With r²SCAN, we obtain for the (0001) hexagonal LiTaO₂ surface (P6₃/mmc) a surface ionization potential (IP) of 1.6 eV. Calculations on monoclinic YScO₂Te (P2₁/m) with HSE06 + spin-orbit coupling yield an intrinsic carrier conc. (T = 900 K) of 5.7e+14 cm⁻³. Calculations on triclinic HfSnPtSe₅S (P1) with rVV10 (remark: doubtful: the cell and its end members may not have kept one structure) yield a mixing enthalpy with respect to P312 HfSnPtS₆ and P312 HfSnPtSe₆ of -7.264 meV/atom. Calculations on hole carriers in trigonal BiInWO₆ (P3̄1c) with HSE06 + spin-orbit coupling yield a maximum power factor divided by relaxation time at 300 K of 4.4 ×10¹⁰ W/(m K² s), a maximum power factor divided by relaxation time at 600 K of 12 ×10¹⁰ W/(m K² s) and a maximum power factor divided by relaxation time at 900 K of 20 ×10¹⁰ W/(m K² s).